First-principles data

Formula  Space group  Theory  Volume of the conventional unit cell [Å³]  Number of formula units Z
cubic perovskite CsCdBr3  Pm-3m, No. 221  r2SCAN  170.9  1